formula, space group, functional, remark, result
SrMnZnAs, #129, HSE06, doubtful, unit-cell volume (8 atoms) 202.2 Å³
Al6N5Sb, #146, PET-OMAD-S (machine-learned potential), -, "unit-cell volume (hexagonal axes, 36 atoms) 457.0 Å³"
Ti3MoCo8, #115, PBEsol, -, unit-cell volume 141.2 Å³; number of atoms in the cell 12; volume per atom 11.77 Å³
YTiB4, Immm, r2SCAN, -, unit-cell volume 124.2 Å³; number of formula units Z 2
Pb3CdTe4, #139, r2SCAN, -, unit-cell volume (Z = 4) 1064 Å³
PdNi3, #225, PBEsol, -, unit-cell volume (16 atoms) 186.5 Å³
Zn3CdAs4O14, #1, MACE-MPA-0 (machine-learned potential), -, unit-cell volume (22 atoms) 285.7 Å³; volume per atom 12.99 Å³
In6Se5S, #8, r2SCAN+D3(BJ), -, unit-cell volume (24 atoms) 697.3 Å³; volume per atom 29.05 Å³
strontium titanium trioxide, #99, MACE-MPA-0+D3(BJ) (machine-learned potential), -, unit-cell volume (5 atoms) 60.26 Å³
La2SnSb2Te3, P4/nmm, r2SCAN+rVV10, -, unit-cell volume 498.4 Å³; number of atoms in the cell 16
Li3Ni3ReO8, #166, r2SCAN+U, -, unit-cell volume (hexagonal axes) 446.4 Å³; number of atoms in the cell 45
alpha-PbO2, Pbcn, PBEsol, -, unit-cell volume (Z = 4) 164.8 Å³; volume per atom 13.73 Å³